| crystal | symmetry | theory | reflectance (450 nm) [%] | reflectance (550 nm) [%] | reflectance (633 nm) [%] | reflectance (650 nm) [%] |
|---|---|---|---|---|---|---|
| Eu1 N7 Si4 Yb1 | P6₃mc, no. 186 | r2SCAN meta-GGA | 18 | 17 | 16 | 16 |
| Au1 Cu4 Nd1 | F4̄3m, no. 216 | r2SCAN meta-GGA | 54 | 56 | 42 | 39 |
| YPt8Ag3 | R3m | r2SCAN meta-GGA | 55 | 61 | 62 | 63 |
| BaNi2Bi2 | C2/m | r2SCAN meta-GGA | 37 | 38 | 40 | 42 |
| Ag1 Au1 Cu4 | F4̄3m, no. 216 | r2SCAN meta-GGA | 61 | 67 | 63 | 64 |
| Ge1 Sb1 Te2 Y4 | P2/m, no. 10 | r2SCAN+rVV10 | 32 | 36 | 37 | 37 |
| ScMgNi | I4mm | r2SCAN meta-GGA | 51 | 41 | 50 | 51 |
| Au1 Ge2 Zr1 | P4/nmm, no. 129 | r2SCAN meta-GGA | 59 | 57 | 60 | 61 |
| BaIn2Sn3 | C2/m | r2SCAN meta-GGA | 68 | 71 | 71 | 72 |
| Ag1 Ge1 Sr2 | P2₁/m, no. 11 | r2SCAN meta-GGA | 42 | 47 | 52 | 53 |
| Ag2RhIn | P4/mmm | r2SCAN meta-GGA | 47 | 46 | 50 | 52 |
| Au4 Sr1 | C2/m, no. 12 | r2SCAN meta-GGA | 51 | 53 | 59 | 59 |